{"formula": "monoclinic Mn₂Sr₄O₇", "sg": "P2₁/c", "xc": "r²SCAN+U", "magnetic moment per atom [Bohr magnetons per atom]": 0.00}
{"formula": "orthorhombic FeNb₃B₇", "sg": "Cmcm", "xc": "r2SCAN", "magnetic moment per atom [Bohr magnetons per atom]": 0.00}
{"formula": "hexagonal CuCaAs", "sg": "P6₃/mmc", "xc": "r²SCAN+rVV10", "magnetic moment per atom [Bohr magnetons per atom]": 0.00}
{"formula": "Cr3Te2Se2", "sg": "C2/m", "xc": "PBEsol", "magnetic moment per atom [Bohr magnetons per atom]": 1.42}